Simulation summary

Te2Se (space group P63mc) (at 3 GPa) was studied in r2SCAN+D3(BJ), where its lowest zone-centre optic mode frequency (negative when imaginary) equals 28.18 cm^-1.

AgCuHgGeS<sub>4</sub> (space group I-4) was studied in r2SCAN, where its average phonon frequency ⟨ω⟩ equals 182 cm^-1, its Debye temperature Θ<sub>D</sub> based on the mean phonon frequency ⟨ω⟩ equals 349 K, its largest phonon band gap equals 43 cm^-1, its zero-point vibrational energy (ZPVE) equals 33.8 meV atom⁻¹ and its c<sub>v</sub> at 298 K equals 0.320 J g⁻¹ K⁻¹.

Y<sub>2</sub>MgCoO<sub>6</sub> (space group P2<sub>1</sub>/c) was studied in r2SCAN+U, where its hole effective mass at 23° from the normal to the bc plane equals 5.3 mₑ, its hole effective mass along the b axis equals 7.5 mₑ and its hole mass m<sub>h</sub> at 3 degrees from [10−1] equals 11 mₑ.

Cs<sub>2</sub>VI<sub>5</sub> (space group Fmm2) was studied in r2SCAN+U+rVV10, where its Cs 5p PDOS per atom integrated over occupied states equals 6.0, its centroid of the occupied Cs 5p PDOS (E<sub>VBM</sub> = 0) equals -7.65 eV, its V 3d PDOS per atom integrated over occupied states equals 3.6, its centroid of the occupied V 3d PDOS (E<sub>VBM</sub> = 0) equals -1.59 eV, its I 5p PDOS per atom integrated over occupied states equals 5.5 and its centroid of the occupied I 5p PDOS (E<sub>VBM</sub> = 0) equals -1.62 eV.

C<sub>i</sub> migration in bixbyite Sc<sub>2</sub>O<sub>3</sub> (-2 charge state) was studied in CCSD(T) embedded in RPA+ (remark: this method missed its lab check), where its three-dimensional diffusion barrier equals 1.78 eV.

Within r2SCAN, Hg<sub>3</sub>Pb<sub>2</sub>S<sub>2</sub>Te<sub>3</sub> (space group Cm) is found to have a formation enthalpy of -0.26 eV per atom.

MnPd<sub>2</sub>Al<sub>4</sub> (space group R-3m) (spins ferromagnetic) was studied in HSE06, where its electronic DOS in a window of about ±0.4 eV centered on the Fermi energy equals 0.225 states/eV per atom, its spin polarization P close to the Fermi level equals 17.82 % and its largest atomic spin magnetic moment equals 3.920 μB.

CoInF<sub>6</sub> (space group P-1) (at 300 K) was studied in r2SCAN+U, where its volumetric specific heat at constant volume equals 2.68 MJ/(m³ K).

Within r2SCAN, RaWN<sub>3</sub> (space group C2/m) is found to have a hole effective mass along a* of 1.7 mₑ, a hole effective mass along the b axis of 2.4 mₑ and an effective hole mass along the crystallographic c axis of 4.0 mₑ.

Within r2SCAN, Sc<sub>3</sub>Zr (space group Imm2) is found to have a stiffness matrix element C<sub>11</sub> of 120 GPa, a stiffness matrix element C<sub>12</sub> of 35.3 GPa, a stiffness matrix element C<sub>13</sub> of 44.3 GPa, a stiffness matrix element C<sub>22</sub> of 117 GPa, a stiffness matrix element C<sub>23</sub> of 36.7 GPa and a stiffness matrix element C<sub>33</sub> of 116 GPa.

amorphous germanium-arsenic-selenium (42 at.% Ge, 27 at.% As and 31 at.% Se) was studied in r2SCAN with HSE06's shift (remark: a learned potential made the glass; this method failed a lab check: Tauc gap, between like materials), where its calculated Tauc optical gap equals 0.708 eV.

Within r2SCAN+D4, Ti3P2SI (space group P3m1) is found to have an exfoliation energy (E<sub>exf</sub>) of 27.6 meV Å⁻² and an exfoliation energy E<sub>exf</sub> (dispersion term omitted) of 14.6 meV Å⁻².